Calculated properties

At the r2SCAN+rVV10 level, NbV2Se3 [Cmcm] shows a conventional cell volume (Z = 4) of 445.2 Å³.

At the PBEsol level, cubic ordered CaZr0.5Ti0.5O3 [Fm-3m, no. 225] shows a conventional cell volume of 500.9 Å³, a number of atoms in the cell of 40 and a volume per atom of 12.52 Å³.

According to PBEsol, orthorhombic Ti2ZrMoSi4 [Pmm2, no. 25] has a conventional cell volume (8 atoms) of 122.1 Å³ and a volume per atom of 15.26 Å³.

According to PBE, hexagonal Na2Nb3Se6 [P-62m, no. 189] has a conventional cell volume (Z = 1) of 248.6 Å³ and a volume per atom of 22.60 Å³.